DFT results

* YPt$_{4}$Au$_{8}$ [I4/mmm, tetragonal]: r2SCAN Re(ε) at 633 nm -3.4, imaginary part of the relative permittivity at 633 nm 20
* Nb$_{3}$Mo$_{3}$AlSn [R3, rhombohedral]: r2SCAN Re(ε) at 633 nm 4.7, imaginary part of the relative permittivity at 633 nm 27
* AgZnAl2 [R3m]: r2SCAN Re(ε) at 633 nm -37, imaginary part of the relative permittivity at 633 nm 30
* Sr$_{2}$Pd$_{2}$In [Fdd2, orthorhombic]: r2SCAN Re(ε) at 633 nm -7.2, imaginary part of the relative permittivity at 633 nm 11
* Ni2RhPt [I-4m2]: r2SCAN Re(ε) at 633 nm -20, imaginary part of the relative permittivity at 633 nm 31
* La$_{2}$Pt$_{3}$P [Fmmm, orthorhombic]: r2SCAN Re(ε) at 633 nm -1.3, imaginary part of the relative permittivity at 633 nm 19
* ErPtZn [Pnma, orthorhombic]: r2SCAN Re(ε) at 633 nm -5.2, imaginary part of the relative permittivity at 633 nm 13
* LaYRh$_{2}$ [P4/mmm, tetragonal]: r2SCAN Re(ε) at 633 nm -2.6, imaginary part of the relative permittivity at 633 nm 13
* Y$_{3}$Te$_{4}$ [Pbam, orthorhombic]: r2SCAN+rVV10 Re(ε) at 633 nm 7.5, imaginary part of the relative permittivity at 633 nm 1.3
* LuNi$_{2}$B$_{2}$ [C2/c, monoclinic]: r2SCAN Re(ε) at 633 nm -1.7, imaginary part of the relative permittivity at 633 nm 16
* AuTi$_{2}$S$_{4}$ [Fd$\bar{3}$m, cubic]: r2SCAN Re(ε) at 633 nm 7.2, imaginary part of the relative permittivity at 633 nm 11
* Li$_{4}$MgPt$_{2}$In [P$\bar{4}$m2, tetragonal]: r2SCAN Re(ε) at 633 nm -15, imaginary part of the relative permittivity at 633 nm 9.6
* LaNi$_{4}$In [F$\bar{4}$3m, cubic]: r2SCAN Re(ε) at 633 nm -3.0, imaginary part of the relative permittivity at 633 nm 17
* ScZr$_{4}$N$_{5}$ [I4/m, tetragonal]: r2SCAN Re(ε) at 633 nm -11, imaginary part of the relative permittivity at 633 nm 1.5
* ScPdPtCu [F$\bar{4}$3m, cubic]: r2SCAN Re(ε) at 633 nm -5.6, imaginary part of the relative permittivity at 633 nm 16
* La$_{2}$Pd$_{4}$CuSb$_{3}$ [P$\bar{4}$m2, tetragonal]: r2SCAN Re(ε) at 633 nm 3.7, imaginary part of the relative permittivity at 633 nm 13
* MgZrCoPt [F$\bar{4}$3m, cubic]: r2SCAN Re(ε) at 633 nm 8.6, imaginary part of the relative permittivity at 633 nm 20
* Ag$_{5}$Au$_{2}$Sn [Pbam, orthorhombic]: r2SCAN Re(ε) at 633 nm -18, imaginary part of the relative permittivity at 633 nm 13
* Pd3Zn5 [Fmmm]: r2SCAN Re(ε) at 633 nm -10, imaginary part of the relative permittivity at 633 nm 8.3
* HfPdAu2 [Pmmn]: r2SCAN Re(ε) at 633 nm 4.3, imaginary part of the relative permittivity at 633 nm 12
* RhPtSn [P6$_{3}$/mmc, hexagonal]: r2SCAN Re(ε) at 633 nm -1.1, imaginary part of the relative permittivity at 633 nm 15
* SrLaAuSn [F$\bar{4}$3m, cubic]: r2SCAN Re(ε) at 633 nm 4.2, imaginary part of the relative permittivity at 633 nm 22
* Rh$_{2}$Ir$_{3}$S$_{8}$ [C2/m, monoclinic]: r2SCAN Re(ε) at 633 nm 8.7, imaginary part of the relative permittivity at 633 nm 13
* ScNi$_{2}$Ge [Cmcm, orthorhombic]: r2SCAN Re(ε) at 633 nm 2.4, imaginary part of the relative permittivity at 633 nm 18